Simulation summary

| Compound | Space group | Functional | Mean hole mass within the layers in HSE06 [mₑ] |
|---|---|---|---|
| BiSbSe3 | Pnma | HSE06 hybrid DFT | 1.11 |